Calculated properties

At the DFT-r2SCAN level, a dilute Pt impurity in Ti5NiSb3 (space group P63/mcm) (remark: it replaces Ni; with a chemical potential of -0.71 eV for the replaced atom) shows a solution energy E_sol (elemental solute reference) of -1.48 eV.

According to DFT-r2SCAN, a dilute Co impurity in hexagonal Ta2N (space group P-31m) (remark: it replaces Ta; with a chemical potential of -0.39 eV for the replaced atom) has a solution energy E_sol (elemental solute reference) of 2.00 eV.

According to DFT-r2SCAN, a dilute Sn impurity in MnCu3 (space group Pm-3m) (remark: it replaces Mn; with a chemical potential of -0.18 eV for the replaced atom) has a solution energy E_sol (elemental solute reference) of -0.06 eV.

According to DFT-r2SCAN, a dilute P impurity in Ag (remark: it replaces Ag) has a solution energy E_sol (elemental solute reference) of 0.75 eV, an E_sol at the solubility limit of 0.82 eV, a solute relaxation volume of -1.2 Å³ per solute atom and a vacancy–solute binding energy at the most strongly binding neighbor site of 0.16 eV.

At the DFT-r2SCAN level, a dilute Mo solute in NaLuPd6O8 (space group Pm-3) (remark: it replaces Lu; with a chemical potential of -8.29 eV for the replaced atom) shows a solution energy E_sol (elemental solute reference) of -2.17 eV.

According to r2SCAN+rVV10, a dilute Te solute in CaMnBi2 (space group P4/nmm) (remark: it replaces Bi; with a chemical potential of -0.12 eV for the replaced atom) has a solution energy E_sol (elemental solute reference) of -0.95 eV.